Calculations on YNiZnSi2 (I-4m2) with r2SCAN meta-GGA yield an energy above the hull (EAH) of 26 meV per atom, a crystal binding energy relative to isolated atoms of 4.60 eV/atom, a N(E_F) of 0.22 per eV per atom, a bare Sommerfeld coefficient of 2.55 mJ/(mol K²) and a theoretical density of 5.71 g cm⁻³.

Calculations on BaFe2As2 (I4/mmm) with r2SCAN meta-GGA yield an energy above the hull (EAH) of 0.0 meV per atom, a crystal binding energy relative to isolated atoms of 4.11 eV/atom, a N(E_F) of 0.09 per eV per atom, a bare Sommerfeld coefficient of 1.00 mJ/(mol K²) and a theoretical density of 6.15 g cm⁻³. As measured, BaFe2As2 (I4/mmm) has a Sommerfeld coefficient of 5.1 mJ/(mol K²).